First-principles data

Calculations on ZrRuSe (F-43m) with the RPA on formation and cohesion (on r²SCAN's orbitals) yield a cohesive energy by the RPA of 5.66 eV per atom. With the RPA on formation and cohesion (on r²SCAN's orbitals), we obtain for Cu2SiS3 (Cmc2_1, #36) a cohesive energy by the RPA of 3.77 eV per atom and a formation energy by the RPA of -0.58 eV per atom. With the RPA on formation and cohesion (on r²SCAN's orbitals), we obtain for C2H9P2O6N (P-1, #2) a cohesive energy by the RPA of 4.07 eV per atom and a formation energy by the RPA of -1.00 eV per atom. Calculations on RaSbO2Br (Cmcm, #63) with the RPA on formation and cohesion (on r²SCAN's orbitals) yield a cohesive energy by the RPA of 4.22 eV per atom and a formation energy by the RPA of -2.183 eV per atom. Calculations on alpha-pentatantalum trisilicide with the RPA on formation and cohesion (on r²SCAN's orbitals) yield a cohesive energy by the RPA of 7.32 eV per atom and a formation energy by the RPA of -0.603 eV per atom. In experiments on it, the formation enthalpy is -335 kJ/mol (298 K). Calculations on Sr(SH)I (P63mc) with the RPA on formation and cohesion (on r²SCAN's orbitals) yield a cohesive energy by the RPA of 3.38 eV per atom and a formation energy by the RPA of -1.44 eV per atom. With the RPA on formation and cohesion (on r²SCAN's orbitals), we obtain for L21 MgNi2Sn a cohesive energy by the RPA of 3.60 eV per atom. With the RPA on formation and cohesion (on r²SCAN's orbitals), we obtain for Sn3Se4 (R-3m, #166) a cohesive energy by the RPA of 3.17 eV per atom. With the RPA on formation and cohesion (on r²SCAN's orbitals), we obtain for Ta2CrOs (Fm-3m, #225) a cohesive energy by the RPA of 7.43 eV per atom and a formation energy by the RPA of -0.318 eV per atom.